First-principles data

compound	space group	functional	remark	magnetic moment [μB per formula unit]
GdCuOSe	P4/nmm	DFT (PBEsol)	other calculations of this phase find no net moment	7.0